formula & space group & system & functional & remark & result \\
\hline
GaAlN₂ & Pmn2₁ & wavelength: 248, thickness: 2000, diameter: 50, bias: 3, gap: HSE06, bands: semilocal & a photodiode's simulation (drift-diffusion, with HSE06's gap and AMSET on r2SCAN's bands) & - & photodetector bandwidth 24.82 GHz; bandwidth-efficiency product 24.82 GHz; saturation photocurrent density 1673.4 A/cm² \\
chalcopyrite AgAlSe₂ & - & wavelength: 355, thickness: 2000, diameter: 50, bias: 3, gap: HSE06, bands: semilocal, hole mobility: 310 & a photodiode's simulation (drift-diffusion from r2SCAN and HSE06, with an input set by hand) & with an input set by hand & photodetector bandwidth 11.25 GHz; quantum efficiency at a wavelength of 355 nm 100 %; bandwidth-efficiency product 11.25 GHz; saturation photocurrent density 475.4 A/cm² \\
PbSn₅O₁₂ & Cmmm & wavelength: 380, thickness: 2000, diameter: 50, bias: 3, gap: HSE06, bands: semilocal & a photodiode's simulation (drift-diffusion, with HSE06's gap and AMSET on r2SCAN's bands) & - & photodetector bandwidth 9.86 GHz; quantum efficiency at a wavelength of 380 nm 100 %; bandwidth-efficiency product 9.85 GHz; saturation photocurrent density 675.0 A/cm² \\